Calculated properties

crystal  symmetry  functional  result
K2TaWO6  Fm-3m, #225  r2SCAN+U  hull distance 21 meV atom⁻¹; DOS at the Fermi level 0.13 per eV per atom; bare electronic specific heat coefficient γ 3.2 mJ/(mol K²); theoretical density 7.20 g/cc; DOS(EF) (with SOC) 0.16 per eV per atom
TaNb2Te6  C2/m  r2SCAN+rVV10  hull distance 28 meV atom⁻¹; cohesive energy Ec 4.58 eV atom⁻¹; DOS at the Fermi level 0.50 per eV per atom; bare electronic specific heat coefficient γ 10.71 mJ/(mol K²); theoretical density 7.69 g/cc; SOC-corrected formation energy -0.479 eV atom⁻¹
Sr2CuGe3  Fmmm, #69  r²SCAN  hull distance 0.0 meV atom⁻¹; cohesive energy Ec 3.80 eV atom⁻¹; DOS at the Fermi level 0.13 per eV per atom; bare electronic specific heat coefficient γ 1.86 mJ/(mol K²); theoretical density 5.29 g/cc
Co5Al4Pb  P4/mmm  PBEsol+DMFT  electronic heat capacity coefficient 16.20 mJ/(mol K²)
AgZn6Al2  C2/m  r²SCAN  hull distance 45 meV atom⁻¹; cohesive energy Ec 2.07 eV atom⁻¹; DOS at the Fermi level 0.21 per eV per atom; bare electronic specific heat coefficient γ 4.32 mJ/(mol K²); theoretical density 6.36 g/cc
Ca2Cu7In12  P-3, #147  r²SCAN  hull distance 73 meV atom⁻¹; cohesive energy Ec 3.01 eV atom⁻¹; DOS at the Fermi level 0.34 per eV per atom; bare electronic specific heat coefficient γ 16.6 mJ/(mol K²); theoretical density 7.29 g/cc
SrMn2S4  Fdd2, #43  r²SCAN  phonon entropy Sph(50 K) 21.0 J/(mol K); phonon entropy Sph(100 K) 67.2 J/(mol K); phonon entropy Sph(200 K) 151.9 J/(mol K); phonon entropy Sph(298 K) 212.8 J/(mol K); phonon entropy Sph(600 K) 329.0 J/(mol K); phonon entropy Sph(1000 K) 417.2 J/(mol K)
ScPt2Sn  Cmcm, #63  r²SCAN  hull distance 34 meV atom⁻¹; cohesive energy Ec 5.66 eV atom⁻¹; DOS at the Fermi level 0.31 per eV per atom; bare electronic specific heat coefficient γ 2.92 mJ/(mol K²); theoretical density 12.37 g/cc; SOC-corrected formation energy -0.961 eV atom⁻¹
Ti2PdPt9  P4/mmm  r²SCAN  hull distance 0.0 meV atom⁻¹; cohesive energy Ec 6.05 eV atom⁻¹; DOS at the Fermi level 0.76 per eV per atom; bare electronic specific heat coefficient γ 21.6 mJ/(mol K²); theoretical density 17.96 g/cc; SOC-corrected formation energy -0.646 eV atom⁻¹
CrFe2Rh  Pmm2, #25  r²SCAN  hull distance 167 meV atom⁻¹; cohesive energy Ec 4.55 eV atom⁻¹; DOS at the Fermi level 0.89 per eV per atom; bare electronic specific heat coefficient γ 8.40 mJ/(mol K²); theoretical density 8.58 g/cc
Nb3S2  I4/mmm, #139  r2SCAN+rVV10  hull distance 69 meV atom⁻¹; cohesive energy Ec 6.18 eV atom⁻¹; DOS at the Fermi level 0.41 per eV per atom; bare electronic specific heat coefficient γ 4.80 mJ/(mol K²); theoretical density 6.61 g/cc
Ta7Mo  I4/mmm, #139  PBEsol+DMFT  electronic heat capacity coefficient 21.896 mJ/(mol K²)
Si(NH3)2F4·2NH3  Cmce, #64  r2SCAN+rVV10  phonon entropy Sph(50 K) 27 J/(mol K); phonon entropy Sph(100 K) 78 J/(mol K); phonon entropy Sph(200 K) 178 J/(mol K); phonon entropy Sph(298 K) 265 J/(mol K); phonon entropy Sph(600 K) 466 J/(mol K); phonon entropy Sph(1000 K) 653 J/(mol K)
Sc5PTe4  R-3m, #166  r²SCAN  hull distance 72 meV atom⁻¹; cohesive energy Ec 4.64 eV atom⁻¹; DOS at the Fermi level 0.62 per eV per atom; bare electronic specific heat coefficient γ 14.6 mJ/(mol K²); theoretical density 5.28 g/cc; SOC-corrected formation energy -1.371 eV atom⁻¹
Ti2AgAu  P4mm  r²SCAN  hull distance 54 meV atom⁻¹; cohesive energy Ec 4.17 eV atom⁻¹; DOS at the Fermi level 0.50 per eV per atom; bare electronic specific heat coefficient γ 4.72 mJ/(mol K²); theoretical density 9.89 g/cc; SOC-corrected formation energy -0.274 eV atom⁻¹
Y6SbS4  Cmcm, #63  r²SCAN  hull distance 8 meV atom⁻¹; cohesive energy Ec 5.46 eV atom⁻¹; DOS at the Fermi level 0.56 per eV per atom; bare electronic specific heat coefficient γ 14.6 mJ/(mol K²); theoretical density 5.07 g/cc; SOC-corrected formation energy -1.910 eV atom⁻¹